Computed values

Q: What does r2SCAN+rVV10 give for LiNH₃I (Cmc2₁) (remark: without LO-TO splitting)?
A: The top optical phonon is 3527 cm-1.

Q: What does HSE give for PbSiN₂ (I-42d) (remark: without LO-TO splitting)?
A: The top optical phonon is 983 cm-1.

Q: What does r²SCAN give for X1-Tm₂SiO₅ (remark: without LO-TO splitting)?
A: The top optical phonon is 1033 cm-1.

Q: What does r²SCAN give for fergusonite TaLuO₄ (C2/c) (remark: without LO-TO splitting)?
A: The top optical phonon is 824 cm-1.